First-principles data

LuInS2 [R3m], on the lattice of LuInSe2 by r2SCAN meta-GGA => mean distance to the nearest neighbour 2.794 Å, mean distance from the S site to its 3 nearest neighbours 2.740 Å
hexagonal PaFeCoH6 [P-6m2] by r2SCAN meta-GGA => states at Fermi level with spin-orbit coupling 0.35 per eV per atom
Hg2ZnSe3 [Cc] by r2SCAN + spin-orbit coupling (remark: The undoped crystal's own electrons and holes change the coefficient by 10 μV/K or more up to 10¹⁹ per cm³ at 300 K, up to 10²⁰ at 600 K and up to 10²⁰ at 900 K, and the second set's often at heavier doping and lower temperature too. Those values, of which some even have their sign reversed, hang on the gap, and on giving electrons and holes the same relaxation time. r2SCAN usually makes a gap too narrow. HSE06 gives these bands a gap of 0.47 eV) => undoped Seebeck coefficient with scattering by density of states (300 K) -21 μV/K, undoped Seebeck coefficient with scattering by density of states (600 K) -9 μV/K, undoped Seebeck coefficient with scattering by density of states (900 K) -13 μV/K
dysprosium oxide (110) deposited on lithium peroxide (11-20) by r2SCAN+rVV10 with HSE06 band edges (remark: 4f levels left out) => valence offset (film less substrate) -0.09 eV, conduction offset (film less substrate) 1.04 eV
tetragonal PdIn2 [I4/mcm] by r2SCAN meta-GGA => energy of formation -0.4 eV per atom
α-chromium(IV) fluoride by r2SCAN+U+rVV10 (remark: without LO-TO splitting) => top optical phonon 823 cm⁻¹
Cu6GaGe [Pmm2] by r2SCAN meta-GGA => interband ε2 (0.5 eV) 101, interband ε2 (0.75 eV) 45, interband ε2 (1 eV) 21, interband ε2 (1.25 eV) 11, interband ε2 (1.5 eV) 6.9, interband ε2 (2 eV) 6.3
ε-Ag3Sn, dilute limit of Au doping by r2SCAN meta-GGA (remark: it replaces Sn; with a chemical potential of 0.0 eV for the replaced atom) => heat of solution from its element -0.20 eV
tetragonal RuNiAl2 [P4/mmm] by HSE06 hybrid DFT => density of states within about 0.2 eV of the Fermi level 0.205 states/eV per atom, mean Fermi velocity 8.123 10⁵ m/s, shear modulus (Hill average) 116.2 GPa, Young's modulus (Hill average) 290.3 GPa, elastic constant C11 335.4 GPa, elastic constant C12 134.3 GPa
orthorhombic ZnMnO3 [Pnma] by r2SCAN+U => energy above hull 88 meV/atom, density 5.01 g/cm³
monoclinic Sr3Mg2Ag4 [C2/m] by r2SCAN meta-GGA => shear modulus 15.3 GPa, Young's modulus 40.4 GPa, Poisson ratio 0.32, density 4.89 g/cm³, hydrostatic bulk modulus 36.5 GPa, universal anisotropy index 0.21
monoclinic NiCrO2 [P21/m] by r2SCAN meta-GGA => energy of formation -1.7 eV per atom